{"compound": "Ge7Si9", "space_group": "Pm, monoclinic", "system": "300 K", "method": "r2SCAN meta-GGA", "cubic force at classical thermal amplitudes (% of harmonic)": 14, "four-phonon percentage of the total scattering rate of heat-carrying phonons": 5}
{"compound": "AlScAg2O4", "space_group": "P-3m1, trigonal", "system": "300 K", "method": "r2SCAN meta-GGA", "cubic force at classical thermal amplitudes (% of harmonic)": 16, "four-phonon percentage of the total scattering rate of heat-carrying phonons": 13, "tunnelling contribution as a percentage of thermal conductivity": 1}
{"compound": "In2BiSbO8", "space_group": "Cmmm, orthorhombic", "system": "600 K", "method": "r2SCAN meta-GGA", "cubic force at classical thermal amplitudes (% of harmonic)": 20, "four-phonon percentage of the total scattering rate of heat-carrying phonons": 13, "tunnelling contribution as a percentage of thermal conductivity": 5}
{"compound": "InSrAsO", "space_group": "P6_3mc, hexagonal", "system": "600 K", "method": "r2SCAN meta-GGA", "cubic force at classical thermal amplitudes (% of harmonic)": 29, "four-phonon percentage of the total scattering rate of heat-carrying phonons": 18, "tunnelling contribution as a percentage of thermal conductivity": 4}
{"compound": "InMnYSe3", "space_group": "P2_1/m, monoclinic", "system": "300 K", "method": "r²SCAN+rVV10", "cubic force at classical thermal amplitudes (% of harmonic)": 23, "four-phonon percentage of the total scattering rate of heat-carrying phonons": 22, "tunnelling contribution as a percentage of thermal conductivity": 19}
{"compound": "CrAl2S4", "space_group": "P-1, triclinic", "system": "300 K", "method": "r2SCAN meta-GGA", "cubic force at classical thermal amplitudes (% of harmonic)": 17, "four-phonon percentage of the total scattering rate of heat-carrying phonons": 20, "tunnelling contribution as a percentage of thermal conductivity": 12}
{"compound": "cobalt digermanide", "space_group": "Cmce, orthorhombic", "system": "600 K", "method": "r2SCAN meta-GGA", "cubic force at classical thermal amplitudes (% of harmonic)": 26, "four-phonon percentage of the total scattering rate of heat-carrying phonons": 9, "tunnelling contribution as a percentage of thermal conductivity": 13}
{"compound": "Al4Ga2O9", "space_group": "P-3c1, trigonal", "system": "300 K", "method": "r2SCAN meta-GGA", "cubic force at classical thermal amplitudes (% of harmonic)": 11, "four-phonon percentage of the total scattering rate of heat-carrying phonons": 3, "tunnelling contribution as a percentage of thermal conductivity": 5}
{"compound": "La2CoHfO6", "space_group": "P21/c", "system": "at 600 K", "method": "r²SCAN+U", "cubic force at classical thermal amplitudes (% of harmonic)": 21, "four-phonon percentage of the total scattering rate of heat-carrying phonons": 11, "tunnelling contribution as a percentage of thermal conductivity": 28}
{"compound": "VAlCe3S7", "space_group": "P6_3, hexagonal", "system": "300 K", "method": "r2SCAN meta-GGA", "cubic force at classical thermal amplitudes (% of harmonic)": 18, "four-phonon percentage of the total scattering rate of heat-carrying phonons": 4, "tunnelling contribution as a percentage of thermal conductivity": 11}
{"compound": "Cr2PO4I", "space_group": "P2_1/c, monoclinic", "system": "300 K", "method": "r²SCAN+U", "cubic force at classical thermal amplitudes (% of harmonic)": 15, "four-phonon percentage of the total scattering rate of heat-carrying phonons": 14, "tunnelling contribution as a percentage of thermal conductivity": 16}
{"compound": "Sr2NbWN5", "space_group": "Cmc21", "system": "at 300 K", "method": "r2SCAN meta-GGA", "cubic force at classical thermal amplitudes (% of harmonic)": 15, "four-phonon percentage of the total scattering rate of heat-carrying phonons": 5, "tunnelling contribution as a percentage of thermal conductivity": 6}